We ran BLYP on CuCr4AlS8 (space group F-43m) (remark: other calculations of this phase find no net moment) and found that its magnetic moment per formula unit is 11.99 μB.
We ran DFT-r2SCAN on Y4CSe3 (space group I4/mmm) and found that its magnetic moment per formula unit is 0.00 μB.